Within r2SCAN meta-GGA, monoclinic Ni₄CuGe in C2/m is found to have a 400–700 nm absorption cross section per volume of a sphere in water in the small-particle limit of 20 μm²/μm³ and a 700–1350 nm absorption cross section per volume of a sphere in water in the small-particle limit of 4.7 μm²/μm³.
tetragonal LaAu₂InSn in P4/nmm was studied in r2SCAN meta-GGA, where its 400–700 nm absorption cross section per volume of a sphere in water in the small-particle limit equals 17 μm²/μm³ and its 700–1350 nm absorption cross section per volume of a sphere in water in the small-particle limit equals 6.9 μm²/μm³.
Within r2SCAN meta-GGA, rhombohedral LaAmO₄ in R3̄m is found to have a 400–700 nm absorption cross section per volume of a sphere in water in the small-particle limit of 12 μm²/μm³ and a 700–1350 nm absorption cross section per volume of a sphere in water in the small-particle limit of 7.7 μm²/μm³.
tetragonal Tl₂Ra₃O₅Cl₂ in I4/mmm was studied in r2SCAN meta-GGA, where its 400–700 nm absorption cross section per volume of a sphere in water in the small-particle limit equals 5.0 μm²/μm³ and its 700–1350 nm absorption cross section per volume of a sphere in water in the small-particle limit equals 2.8 μm²/μm³.
Mg8AuZn2 in C2/m was studied in r2SCAN meta-GGA, where its 400–700 nm absorption cross section per volume of a sphere in water in the small-particle limit equals 7.9 μm²/μm³ and its 700–1350 nm absorption cross section per volume of a sphere in water in the small-particle limit equals 2.4 μm²/μm³.
cubic CaAu₂Sb in Fm3̄m was studied in r2SCAN meta-GGA, where its 400–700 nm absorption cross section per volume of a sphere in water in the small-particle limit equals 21 μm²/μm³ and its 700–1350 nm absorption cross section per volume of a sphere in water in the small-particle limit equals 3.9 μm²/μm³.
VWMo14 in Cmmm was studied in r2SCAN meta-GGA, where its 400–700 nm absorption cross section per volume of a sphere in water in the small-particle limit equals 9.2 μm²/μm³ and its 700–1350 nm absorption cross section per volume of a sphere in water in the small-particle limit equals 4.3 μm²/μm³.
Within r2SCAN meta-GGA, LaMgAuGe2 in I-4m2 is found to have a 400–700 nm absorption cross section per volume of a sphere in water in the small-particle limit of 13 μm²/μm³ and a 700–1350 nm absorption cross section per volume of a sphere in water in the small-particle limit of 6.3 μm²/μm³.